Computed values

Au6 Ba2 Ge1 Sb1 (C2/m)
functional: r2SCAN
EFG Vzz (Ba): 1.20 ×10²¹ V/m²
η of the EFG at Ba: 0.43
size of the Ba NMR quadrupolar coupling CQ: 6.87 MHz
highest NQR transition frequency for Ba: 3.54 MHz
EFG Vzz (Ge): 5.19 ×10²¹ V/m²
η of the EFG at Ge: 0.94

In2 Mg1 Sr1 Zn2 (P3̄m1)
functional: r2SCAN
EFG Vzz (Sr): -0.36 ×10²¹ V/m²
η of the EFG at Sr: 0.00
size of the Sr NMR quadrupolar coupling CQ: 2.66 MHz
highest NQR transition frequency for Sr: 0.444 MHz
EFG Vzz (Mg): 0.02 ×10²¹ V/m²
EFG Vzz (Zn): 4.82 ×10²¹ V/m²

Ag1 Au3 Ca2 Ga4 (P4̄m2)
functional: r2SCAN
EFG Vzz (Ca): 1.07 ×10²¹ V/m²
η of the EFG at Ca: 0.02
size of the Ca NMR quadrupolar coupling CQ: 1.06 MHz
highest NQR transition frequency for Ca: 0.227 MHz
EFG Vzz (Ag): 2.43 ×10²¹ V/m²
η of the EFG at Ag: 0.00

CoAlSi (P21/m)
functional: r2SCAN
EFG Vzz (Co): -3.38 ×10²¹ V/m²
η of the EFG at Co: 0.66
size of the Co NMR quadrupolar coupling CQ: 34.4 MHz
highest NQR transition frequency for Co: 7.03 MHz
EFG Vzz (Al): 3.07 ×10²¹ V/m²
η of the EFG at Al: 0.91